DFT results

| Formula | Space group | Method | Remark | Result |
|---|---|---|---|---|
| 8H-ZnS | - | Boltzmann equation in the hybrid HSE06 | - | ratio of largest to smallest principal lattice thermal conductivity at room temperature from the phonon Boltzmann equation at the HSE06 level 1.35; mean relative phonon linewidth at room temperature (HSE06) 1.9 % |
| orthorhombic VO | Pmmn | Boltzmann equation in the hybrid HSE06 | without scattering by spins | ratio of largest to smallest principal lattice thermal conductivity at room temperature from the phonon Boltzmann equation at the HSE06 level 1.37; phonon thermal conductivity κph in the direction where it is lowest, from the Boltzmann equation with HSE06 at room temperature 49.50 W/(m K); mean phonon thermal conductivity at room temperature from Boltzmann transport with the HSE06 hybrid functional 58.44 W/(m K); orientation-averaged phonon thermal conductivity at room temperature for a crystallite size of 20 nm, calculated with the HSE06 hybrid functional 15.53 W/(m K) |